Formula; Symmetry; Functional; Cell volume (12 atoms) [Å³]
InPuSn2Br8; P-1, #2; r2SCAN+U; 448.2